Computed values

Task: estimate the r²SCAN result for tetragonal GaNi5Zn4 (P4/m) (-2.4% strain applied along the [001] axis).
Answer: calculated electronic band gap 0.00 eV

Task: estimate the HSE result for K3NbO4 (I-42m).
Answer: calculated electronic band gap 5.10 eV

Q: What does GGA-PBE give for AlC2Zr3 MAX phase (P6_3/mmc)?
A: The magnetic moment is 0.00 μB/atom.

Task: estimate the r²SCAN+rVV10 result for rhombohedral C8O2Ta9 (R-3m).
Answer: density ρ 13.63 g cm⁻³, decomposition energy (negative if stable) 54 meV atom⁻¹, atomization energy per atom 8.52 eV atom⁻¹ and density of states at the Fermi level 0.28 per eV per atom

Task: estimate the r²SCAN result for Li8TeO6 (R-3).
Answer: volume per atom 9.3 A^3/atom

Task: estimate the r²SCAN result for Li2ZnMo2N4 (R3m).
Answer: enthalpy of formation -0.62 eV atom⁻¹

Task: estimate the PBE+U result for hexagonal AlFeO6Rh2 (P-6m2).
Answer: largest atom-resolved magnetic moment 3.53 Bohr magnetons and volume magnetization μ0M 0.00 T

Q: What does GGA-PBE give for tetragonal AlCsF4 (I-42m)?
A: The calculated electronic band gap is 6.79 eV.

Q: What does HSE give for cubic F8GeSi (P-43m)?
A: The calculated smallest valence-to-conduction band separation at the same k-point is 8.84 eV.

Task: estimate the r²SCAN+rVV10 result for hexagonal perovskite Cl3NiRb.
Answer: calculated electronic band gap 2.52 eV

Q: What does r²SCAN give for monoclinic As4Ga2Sr3 (C2/c)?
A: The density ρ is 4.78 g cm⁻³, the decomposition energy (negative if stable) is -6 meV atom⁻¹ and the atomization energy per atom is 3.56 eV atom⁻¹.
As measured, As4Ga2Sr3 (C2/c) has a density of 4.847 g/cm³ (single crystal, 200 K, calculated from X-ray cell).

Task: estimate the r²SCAN result for trigonal CsO4RbSe (P3m1).
Answer: enthalpy of formation -1.54 eV atom⁻¹

Task: estimate the r²SCAN result for Zr3Os (Cmcm).
Answer: volume per atom 21.2 A^3/atom

Q: What does r²SCAN+rVV10 give for rhombohedral AsTe2ThY (R3m)?
A: The density ρ is 6.53 g cm⁻³, the decomposition energy (negative if stable) is 117 meV atom⁻¹ and the atomization energy per atom is 5.24 eV atom⁻¹.

Q: What does r²SCAN give for tetragonal BaLiNaZn (P4mm)?
A: The density ρ is 3.07 g cm⁻³, the decomposition energy (negative if stable) is 97 meV atom⁻¹, the atomization energy per atom is 1.56 eV atom⁻¹ and the density of states at the Fermi level is 0.36 per eV per atom.

Q: What does r²SCAN give for YRhC2 (Amm2)?
A: The density ρ is 6.72 g cm⁻³, the decomposition energy (negative if stable) is 12 meV atom⁻¹, the atomization energy per atom is 6.63 eV atom⁻¹ and the density of states at the Fermi level is 0.18 per eV per atom.

Q: What does PET-OMAD-S (machine-learned potential) give for B3 AlAs?
A: The G_VRH is 36.56 GPa, the aggregate Young's modulus Y (VRH) is 92.89 GPa, the C11 is 99.76 GPa, the C12 is 51.28 GPa, the C44 is 48.15 GPa and the Poisson's ratio (Voigt–Reuss–Hill average) is 0.270.
Experiment gives AlAs (F-43m) a shear modulus of 42.4 GPa, a Young's modulus of 116 GPa, a C11 of 119.3 GPa (zinc blende, 300 K), a C12 of 57 GPa, a C44 of 59.5 GPa (zinc blende, 300 K) and a Poisson's ratio of 0.27.

Task: estimate the PBE+D3(BJ) result for a sheet of P2Se3 (P21/c) (1 layer).
Answer: energy of cleavage 0.37 J/m2

Task: estimate the GGA-PBE result for RbFe2Te3 (Cmcm).
Answer: magnetic moment 0.00 μB/atom

Q: What does GGA-PBEsol give for rhombohedral InN2Sc (R-3m)?
A: The lowest zone-center optical phonon frequency (negative if imaginary) is 102.9 cm^-1, the κl,avg (300 K) is 9.070 W/m·K, the κL (⊥ c, 300 K) is 10.68 W/m·K, the c-axis κ_lat at room temperature is 5.850 W/m·K, the mean phonon thermal conductivity κph at room temperature, excluding phonon-isotope scattering is 9.077 W/m·K and the direction-averaged optical dielectric constant is 9.934.

Q: What does GGA-PBEsol give for TiNbB (P3m1)?
A: The room-temperature resistivity is 35.5 uOhm cm.

Task: estimate the r²SCAN+rVV10 result for orthorhombic IO2Ta (Cmcm).
Answer: density ρ 6.79 g cm⁻³, decomposition energy (negative if stable) 56 meV atom⁻¹ and atomization energy per atom 6.19 eV atom⁻¹

Task: estimate the GGA-PBE result for cubic PdPt3 (Pm-3m) (remark: doubtful: the average over energy may be far from the value at the Fermi level itself, and can even change the other way).
Answer: electronic density of states near the Fermi level (within about 0.4 eV) 1.519 states/eV per atom

Q: What does GGA-PBE give for orthorhombic AuGaS2 (C222)?
A: The volume per atom is 21.8 A^3/atom.